Computed values

Formula, Space group, Functional, Result
Al3C3W4Y2 i-MAX phase, -, r²SCAN, electric field gradient V_zz at Y -2.97 ×10²¹ V/m²; Y-site field-gradient asymmetry parameter 0.71
rhombohedral BrHIY, R3m, r2SCAN+rVV10, electric field gradient V_zz at I 11.4 ×10²¹ V/m²; I-site field-gradient asymmetry parameter 0.00; magnitude of C_Q(I) 189 MHz; highest I NQR frequency 56.7 MHz; electric field gradient V_zz at Br 3.28 ×10²¹ V/m²; Br-site field-gradient asymmetry parameter 0.00
hexagonal Ca2Ga6Y, P6/mmm, r²SCAN, electric field gradient V_zz at Ga 3.15 ×10²¹ V/m²; Ga-site field-gradient asymmetry parameter 0.20; magnitude of C_Q(Ga) 13.0 MHz; highest Ga NQR frequency 6.55 MHz
orthorhombic MnNi2, Cmcm, r²SCAN, electric field gradient V_zz at Mn 0.32 ×10²¹ V/m²; Mn-site field-gradient asymmetry parameter 0.00; magnitude of C_Q(Mn) 2.59 MHz; highest Mn NQR frequency 0.777 MHz
orthorhombic NbSbSn, Fmmm, r²SCAN, electric field gradient V_zz at Sb -17.9 ×10²¹ V/m²; Sb-site field-gradient asymmetry parameter 0.55; magnitude of C_Q(Sb) 236 MHz; highest Sb NQR frequency 67.1 MHz
CdZn3Se4, Amm2, r2SCAN+rVV10, electric field gradient V_zz at Cd -1.57 ×10²¹ V/m²; Cd-site field-gradient asymmetry parameter 0.63
Ba3CaTi2O8, P-3m1, r²SCAN, electric field gradient V_zz at Ca -2.98 ×10²¹ V/m²; Ca-site field-gradient asymmetry parameter 0.00; magnitude of C_Q(Ca) 2.94 MHz; highest Ca NQR frequency 0.631 MHz; electric field gradient V_zz at Ti -3.93 ×10²¹ V/m²; Ti-site field-gradient asymmetry parameter 0.00
tetragonal AlLa4, I4/m, r²SCAN, electric field gradient V_zz at La -12.4 ×10²¹ V/m²; La-site field-gradient asymmetry parameter 0.44; magnitude of C_Q(La) 61.6 MHz; highest La NQR frequency 12.9 MHz; electric field gradient V_zz at Al -0.16 ×10²¹ V/m²; Al-site field-gradient asymmetry parameter 0.00